Calculated properties

Formula	Symmetry	Functional	Calculated absorption onset relative to the band gap [eV]	Lowest photon energy with direct absorption coefficient α_dir ≥ 10 μm⁻¹ [eV]	Direct absorption coefficient at 589 nm [per μm]	Maximum theoretical PV efficiency for a 0.5-micrometer-thick absorber (direct absorption only) [%]
monoclinic Cu2GeS3	#9	r²SCAN shifted to the HSE06 gap	0.05	1.73	20	31.7